DFT results

Crystal; Functional; Remark; RPA ferromagnetic stabilization energy [meV per magnetic atom]
C2/c iron(II) metasilicate clinopyroxene; the RPA on the spins' coupling (on r2SCAN+U's orbitals); too small to rank the orders; -1